Calculated properties

According to r2SCAN+U, LiNiFe3O6 (space group C2) has a max. atomic moment of 3.97 Bohr magnetons, a net magnetization of 1.37 T and a FM stabilisation energy against the most favourable competing order of -60 meV per magnetic atom.
According to r2SCAN, tetragonal F4LaSr (space group P4/mmm) has a max. atomic moment of 0.26 Bohr magnetons, a net magnetization of 0.11 T, an absolute DOS spin polarization at EF of 5 % and a FM stabilisation energy against the most favourable competing order of 0.0 meV per magnetic atom.
At the r2SCAN level, orthorhombic Co3FeP2 (space group Pmn2_1) shows a max. atomic moment of 2.30 Bohr magnetons, a net magnetization of 0.00 T, an absolute DOS spin polarization at EF of 0.0 % and a FM stabilisation energy against the most favourable competing order of -36 meV per magnetic atom.
At the r2SCAN+U level, monoclinic FFe3NiO5 (space group P2_1) shows a max. atomic moment of 3.88 Bohr magnetons, a net magnetization of 0.00 T and a FM stabilisation energy against the most favourable competing order of -195 meV per magnetic atom.
At the r2SCAN level, tetragonal Fe2PtRh (space group I4/mmm) shows a max. atomic moment of 3.34 Bohr magnetons, a net magnetization of 0.00 T, an absolute DOS spin polarization at EF of 0.0 % and a FM stabilisation energy against the most favourable competing order of -38 meV per magnetic atom.
According to r2SCAN+U, hexagonal O2V (space group P6_122) has a max. atomic moment of 0.82 Bohr magnetons, a net magnetization of 0.16 T, an absolute DOS spin polarization at EF of 100 % and a FM stabilisation energy against the most favourable competing order of 80 meV per magnetic atom.
At the r2SCAN+rVV10 level, monoclinic EuF5Ga (space group P2_1) (remark: the magnetic order is undecided) shows a max. atomic moment of 6.81 Bohr magnetons, a net magnetization of 0.95 T and a FM stabilisation energy against the most favourable competing order of 0.0 meV per magnetic atom.
At the r2SCAN level, rhombohedral Ba2EuO6Sb (space group R-3) (remark: the magnetic order is undecided) shows a max. atomic moment of 5.91 Bohr magnetons, a net magnetization of 0.45 T and a FM stabilisation energy against the most favourable competing order of 0.0 meV per magnetic atom.
According to r2SCAN+U, monoclinic MnO6Se2 (space group P2_1/c) has a max. atomic moment of 2.62 Bohr magnetons, a net magnetization of 0.28 T and a FM stabilisation energy against the most favourable competing order of 3 meV per magnetic atom.
According to r2SCAN+U, NiAl2O4 (space group Imma) has a max. atomic moment of 1.68 Bohr magnetons, a net magnetization of 0.00 T and a FM stabilisation energy against the most favourable competing order of -7 meV per magnetic atom.
At the r2SCAN level, orthorhombic B2NiTi2 (space group Cmmm) (remark: the magnetic order is undecided) shows a max. atomic moment of 0.22 Bohr magnetons, a net magnetization of 0.00 T, an absolute DOS spin polarization at EF of 0.0 % and a FM stabilisation energy against the most favourable competing order of -2 meV per magnetic atom.
At the r2SCAN level, cubic LiPt (space group Fd-3m) shows a max. atomic moment of 0.07 Bohr magnetons, a net magnetization of 0.03 T and an absolute DOS spin polarization at EF of 14 %.
At the r2SCAN+rVV10 level, tetragonal AgF4V (space group I4_1md) shows a max. atomic moment of 1.48 Bohr magnetons, a net magnetization of 0.00 T and a FM stabilisation energy against the most favourable competing order of -8.5 meV per magnetic atom.
According to r2SCAN+U, cubic MnO6PtSr2 (space group Fm-3m) has a max. atomic moment of 2.89 Bohr magnetons, a net magnetization of 0.40 T, an absolute DOS spin polarization at EF of 30 % and a FM stabilisation energy against the most favourable competing order of 58 meV per magnetic atom.
At the r2SCAN level, rhombohedral AgCa3O6Ru (space group R-3c) shows a max. atomic moment of 1.53 Bohr magnetons, a net magnetization of 0.00 T and a FM stabilisation energy against the most favourable competing order of -24 meV per magnetic atom.
According to r2SCAN, monoclinic Mg2Mn3N10Si5 (space group Cm) has a max. atomic moment of 3.72 Bohr magnetons, a net magnetization of 0.00 T and a FM stabilisation energy against the most favourable competing order of -266 meV per magnetic atom.